First-principles data

| formula | symmetry | theory | result |
|---|---|---|---|
| VHf$_2$TaO$_8$ | P2/m | SevenNet-l3i5 (machine-learned potential) | unit-cell volume (12 atoms) 146.0 Å³ |
| Sr$_4$AsPClBr | P2/m | PBEsol | unit-cell volume 244.1 Å³; number of formula units Z 1 |